Computed values

With MACE-MPA-0 (machine-learned potential), we obtain for InGaP2 (P3m1) a unit cell volume of 95.35 Å³ and a number of atoms in the cell of 4.

With r²SCAN, we obtain for TlMo6O17 (P-3m1) a unit cell volume of 373.4 Å³ and a number of atoms in the cell of 24.

Calculations on δ-tungsten mononitride with r²SCAN yield a unit cell volume of 20.36 Å³ and a number of atoms in the cell of 2.

Calculations on Ba2IrRhSb2F2 (P-4m2) with GGA-PBEsol yield a unit cell volume of 177.6 Å³ and a number of formula units Z of 1.

With r2SCAN+rVV10, we obtain for ScInN2 (Pmmn) a unit cell volume of 96.05 Å³ and a number of formula units Z of 2.

Calculations on Mg2TaN3 (Fddd) with r2SCANh yield a unit cell volume of 991.7 Å³ and a number of formula units Z of 16.

With r2SCAN+rVV10, we obtain for Cs4Ta2Ni3Zn2As7 (P-4m2) a unit cell volume (Z = 2) of 934.2 Å³.

Calculations on niobium diarsenide (C2/m) with TM yield a unit cell volume of 212.8 Å³ and a number of atoms in the cell of 12.

With GGA-PBE, we obtain for dipotassium hexafluoronickelate (Fm-3m) a unit cell volume (36 atoms) of 566.3 Å³.

With r2SCAN+U, we obtain for Fe2VO5 (P4122) a unit cell volume of 395.5 Å³ and a number of atoms in the cell of 32.

Calculations on Sr8RuIrO12 (R-3) with r²SCAN yield a unit cell volume (hexagonal axes) of 983.6 Å³ and a number of formula units Z of 3.

With HSE, we obtain for Hf2Nb2Zn (I4/mmm) a unit cell volume (Z = 2) of 190.3 Å³ and a volume per atom of 19.03 Å³.

Calculations on cubic CsSnI3 (Pm-3m) with r²SCAN yield a unit cell volume of 240.8 Å³ and a number of formula units Z of 1.

With SevenNet-l3i5 (machine-learned potential), we obtain for Tl4NiPtBr8 (I4/mmm) a unit cell volume of 1026 Å³, a number of atoms in the cell of 28 and a volume per atom of 36.63 Å³.

With r²SCAN, we obtain for MgInCrS4 (Imma) a unit cell volume of 578.5 Å³ and a number of formula units Z of 4.

Calculations on YCuTe2 (Cm) with MS-PBEl yield a unit cell volume (Z = 2) of 224.6 Å³.

With r²SCAN, we obtain for Y2ZrCu6 (P6/mmm) a unit cell volume (Z = 1) of 154.3 Å³ and a volume per atom of 17.15 Å³.

With PET-OMat-S (machine-learned potential), we obtain for Ru2Nb2C3 (C2/m) a unit cell volume of 170.4 Å³ and a number of formula units Z of 2.

With r2SCAN+rVV10, we obtain for C15 Laves phase TaV2 a unit cell volume of 356.8 Å³ and a number of formula units Z of 8.

Calculations on ScIn2AlGaN5 (Cm) with r2SCAN+D3(BJ)-ATM+SOC yield a unit cell volume of 264.4 Å³, a number of formula units Z of 2 and a volume per atom of 13.22 Å³.

With r²SCAN, we obtain for HfTa5C6 (P-3m1) a unit cell volume (12 atoms) of 135.7 Å³.

With r²SCAN, we obtain for Hf5In3P (P63/mcm) a unit cell volume (18 atoms) of 372.6 Å³.

With r²SCAN, we obtain for Mg2Au2In (P4/mbm) a unit cell volume of 194.8 Å³ and a number of formula units Z of 2.

With r²SCAN, we obtain for Li2CuAl (F-43m) a unit cell volume (16 atoms) of 217.9 Å³ and a volume per atom of 13.62 Å³.

Calculations on Li3AlMo2O6 (C2/m) with r2SCAN+U yield a unit cell volume of 225.4 Å³ and a number of formula units Z of 2.

With HSE, we obtain for Mg3HgO4 (Cm) a unit cell volume of 209.9 Å³, a number of atoms in the cell of 16 and a volume per atom of 13.12 Å³.

Calculations on In3Al2As2Sb3 (Cm) with PET-OMAD-S (machine-learned potential) yield a unit cell volume of 591.8 Å³ and a number of atoms in the cell of 20.

With MACE-MPA-0 (machine-learned potential), we obtain for ZrRuAuZn (I-4m2) a unit cell volume of 133.9 Å³ and a number of atoms in the cell of 8.

Calculations on ScIn2Te2S2 (Cm) with r²SCAN yield a unit cell volume of 379.1 Å³, a number of formula units Z of 2 and a volume per atom of 27.08 Å³.

With r²SCAN, we obtain for Ta2Zr5 (I4/mmm) a unit cell volume of 305.2 Å³ and a number of atoms in the cell of 14.

Calculations on PdSn2 (I41/acd) with BEEF-vdW yield a unit cell volume of 1113 Å³, a number of atoms in the cell of 48 and a volume per atom of 23.18 Å³.

Calculations on Rb2Ti(PO4)2 (P-3) with r²SCAN yield a unit cell volume (13 atoms) of 207.7 Å³.